* OSbSnSr4 (Cmcm): r²SCAN+rVV10 V_zz at the Sn nucleus 12.9 ×10²¹ V/m², EFG asymmetry (Sn) 0.45, V_zz at the Sb nucleus -1.60 ×10²¹ V/m², EFG asymmetry (Sb) 1, modulus of the antimony nuclear quadrupole coupling e²Qq/h 21.0 MHz, highest NQR transition frequency for Sb 5.55 MHz
* rubidium yttrium actinium sulfide (Rb4YAc3S8) (R-3m): r²SCAN+rVV10 V_zz at the Y nucleus 1.89 ×10²¹ V/m², EFG asymmetry (Y) 0.00, V_zz at the Ac nucleus 17.7 ×10²¹ V/m², EFG asymmetry (Ac) 0.36
* thallium manganese bromide (Tl3Mn2Br8) (C2/m): r²SCAN+U+rVV10 V_zz at the Mn nucleus 1.52 ×10²¹ V/m², EFG asymmetry (Mn) 0.98, modulus of the manganese nuclear quadrupole coupling e²Qq/h 12.1 MHz, highest NQR transition frequency for Mn 3.21 MHz
* Hf3ZrRh4 (R-3m): DFT-r2SCAN V_zz at the Zr nucleus -2.90 ×10²¹ V/m², EFG asymmetry (Zr) 0.00, modulus of the zirconium nuclear quadrupole coupling e²Qq/h 12.3 MHz, highest NQR transition frequency for Zr 3.70 MHz
* barium lanthanum manganese oxide (BaLaMnO4) (Pnma): r²SCAN+U V_zz at the Ba nucleus 8.45 ×10²¹ V/m², EFG asymmetry (Ba) 0.02, modulus of the barium nuclear quadrupole coupling e²Qq/h 48.2 MHz, highest NQR transition frequency for Ba 24.1 MHz, V_zz at the La nucleus 9.74 ×10²¹ V/m², EFG asymmetry (La) 0.10
* Cu2MgTiSe4 (I-42m): DFT-r2SCAN V_zz at the Se nucleus 3.00 ×10²¹ V/m², EFG asymmetry (Se) 0.98
* potassium lithium cadmium hydride (K3LiCd2H8) (P-3m1): DFT-r2SCAN V_zz at the Li nucleus -0.033 ×10²¹ V/m², EFG asymmetry (Li) 0.00, modulus of the lithium nuclear quadrupole coupling e²Qq/h 0.032 MHz, highest NQR transition frequency for Li 0.016 MHz, V_zz at the Cd nucleus -9.12 ×10²¹ V/m², EFG asymmetry (Cd) 0.00
* As4Ba3Si2 (C2/c): r²SCAN+rVV10 V_zz at the Si nucleus -2.33 ×10²¹ V/m², EFG asymmetry (Si) 0.79
* Th(NO3)2(OH)2·2H2O (C2/c): r²SCAN+rVV10 V_zz at the Th nucleus 31.1 ×10²¹ V/m², EFG asymmetry (Th) 0.09, modulus of the thorium nuclear quadrupole coupling e²Qq/h 2336 MHz, highest NQR transition frequency for Th 700 MHz, V_zz at the N nucleus 0.54 ×10²¹ V/m², EFG asymmetry (N) 0.93
* CFeGe2MnY2 (Cm): DFT-r2SCAN V_zz at the C nucleus -2.37 ×10²¹ V/m², EFG asymmetry (C) 0.33
* YCoRh2Ga4 (R-3m): DFT-r2SCAN V_zz at the Y nucleus 2.03 ×10²¹ V/m², EFG asymmetry (Y) 0.06, V_zz at the Co nucleus -0.69 ×10²¹ V/m², EFG asymmetry (Co) 0.73, modulus of the cobalt nuclear quadrupole coupling e²Qq/h 7.02 MHz, highest NQR transition frequency for Co 1.42 MHz
* Y2RuPd intermetallic (P4/mmm): DFT-r2SCAN V_zz at the Y nucleus 1.41 ×10²¹ V/m², EFG asymmetry (Y) 0.00, V_zz at the Ru nucleus 4.17 ×10²¹ V/m², EFG asymmetry (Ru) 0.00, modulus of the ruthenium nuclear quadrupole coupling e²Qq/h 46.4 MHz, highest NQR transition frequency for Ru 13.9 MHz